First-principles data

Q: What does r²SCAN with HSE06 band edges give for the V_Zr defect in Ba2PtZrO6 (Fm-3m) (remark: further charges may be stable)?
A: The free-to-bound emission linewidth at 300 K (electron capture in charge state -3) is 0.52 eV.

Task: estimate the r²SCAN+D3(BJ) result for InGa3Ge4O14 (R-3m).
Answer: average electron effective mass 0.23 m_e

Task: estimate the PBEsol+DMFT at 600 K with a fixed double counting result for Pt2NiIn (Cmcm).
Answer: share of the density of states projected onto magnetic ions at the poorer gap edge in dynamical mean-field theory (0 if there is no gap or a wide band sets it) 0.00 %

Q: What does DFT (r2SCAN) give for calcium indium sulfide (CaIn2S4) (Cccm) (temp. 300 K)?
A: The κL is 1.5 W/m·K, the lattice thermal conductivity without isotope scattering is 1.5 W/m·K, the lattice thermal conductivity including grain-boundary scattering (100 nm grains) is 1.2 W/m·K, the thermal diffusivity of the lattice is 0.96 mm²/s, the isochoric heat capacity per unit volume is 1.56 MJ/(m³ K) and the mode-heat-capacity-weighted average anharmonic linewidth as a percentage of frequency is 3.6.

Task: estimate the hybrid DFT (HSE06) result for holes in TlSmS2 (R-3m).
Answer: S at carrier concentration 1e+18 cm⁻³ and T = 900 K 508 μV/K, S at carrier concentration 1e+19 cm⁻³ and T = 900 K 313 μV/K and S at carrier concentration 1e+20 cm⁻³ and T = 900 K 140 μV/K

Task: estimate the DFT (r2SCAN) result for Zr3GeCN (P-3m1).
Answer: unscreened Drude plasma energy 3.94 eV, lowest bare plasma energy over all polarisations 3.83 eV, first (lowest) plasmon energy 16.13 eV, quasi-static Q_LSPR (−ε1/ε2) at 633 nm 0.23, absorptance averaged over the solar spectrum in the opaque limit 40 % and fraction of daylight transmitted by a 10-nm-thick film 24 %

Q: What does hybrid DFT (HSE06) give for interstitial O in Hg2GeO4 (Fddd)?
A: The transition level ε(1+/0) measured from the VBM is 0.76 eV, the transition level ε(1+/0) measured down from the CBM is 1.53 eV, the transition level ε(0/2-) measured from the VBM is 2.09 eV and the transition level ε(0/2-) measured down from the CBM is 0.20 eV.

Q: What does SevenNet-l3i5 (machine-learned potential) give for La2Ni3Sn (P-6m2)?
A: The lowest q = 0 optical phonon frequency ν_opt (minus sign if imaginary) is 61.13 cm-1.

Task: estimate the r²SCAN+U result for FePtGaO6 (P-31c).
Answer: ΔE to next VB (same spin) 0.07 eV

Task: estimate the r²SCAN+rVV10 result for a Be(0001) coating on C54-structured TiSi2(001).
Answer: interfacial distance 1.94 Å

Task: estimate the DFT-PBEsol result for RbSnP (P3m1) (remark: doubtful).
Answer: εs 12

Task: estimate the DD-RSH-CAM result for Te vacancy in Cu2GaAlTe4 (I-4) (remark: further charges may be stable).
Answer: transition level ε(2+/0) measured from the VBM 0.12 eV, transition level ε(2+/0) measured down from the CBM 1.78 eV, transition level ε(0/2-) measured from the VBM 1.25 eV and transition level ε(0/2-) measured down from the CBM 0.65 eV

Q: What does DFT (r2SCAN) give for YSn3 (I4/mmm)?
A: The crystal density is 6.936 g/cm³, the average nearest-neighbour interatomic distance is 3.105 Å, the a is 8.524 Å, the lattice parameter c is 11.73 Å and the ⟨dNN⟩ (Sn site, 5-fold coordination) is 3.128 Å.

Q: What does DFT (r2SCAN) give for CaY2Sc (R3m)?
A: The 400–700 nm absorption cross section per volume of a sphere in water in the small-particle limit is 26 μm²/μm³ and the 700–1350 nm absorption cross section per volume of a sphere in water in the small-particle limit is 6.2 μm²/μm³.

Task: estimate the DFT (r2SCAN) result for Ba3AgPdO6 (R-3c).
Answer: mean combined spin moment of each Ag atom and the polarization it induces 0.99 Bohr magnetons

Q: What does DFT (r2SCAN) give for Ca2NiAl3 (P63/mmc)?
A: The ρλ along the worst axis is 27.8 ×10⁻¹⁶ Ω m².